Simulation summary

1. WMo3ReS10 [Cm, No. 8], two-dimensional structure, 2 monolayers: r²SCAN+D3(BJ)-ATM energy of cleavage 0.33 J/m²
2. NiIr3 [Imm2]: DFT-r2SCAN μ0M 0.42 T, P(EF) -34 %
3. TlAg2AsCl6 [R3, No. 146]: r²SCAN+rVV10 ΔEf -0.81 eV/atom
4. C14H26Cu2N4O10 [P-1, No. 2], (11-1) surface, top layer H (out of HO), then O (out of HO) and H2O: r²SCAN+rVV10 surface energy 0.21 J/m²
5. Sr3La2PuN6 [C2/m, No. 12]: DFT-r2SCAN dNN(Pu–N) 2.18 Å, dNN(La–N) 2.53 Å, dNN(Sr–N) 2.61 Å
6. SrPtGeSi2 [I4mm, No. 107]: DFT-r2SCAN λ_dip (reflectance) 490 nm, R at the reflectance dip 45 %
7. Bi5Nb3O15 [Pnc2, No. 30]: r²SCAN+rVV10 6s-projected electron count per Bi site in the occupied bands 1.7, centre of gravity of the occupied Bi 6s states with respect to the top of the valence band -8.30 eV, 6p-projected electron count per Bi site in the occupied bands 1.3, centre of gravity of the occupied Bi 6p states with respect to the top of the valence band -3.56 eV, 4d-projected electron count per Nb site in the occupied bands 2.5, centre of gravity of the occupied Nb 4d states with respect to the top of the valence band -4.40 eV
8. HfCoNiCu [Pmmm]: DFT-r2SCAN total DOS at the Fermi energy calculated with SOC 0.20 per eV per atom, cohesive energy Ec including the spin-orbit interaction 5.00 eV/atom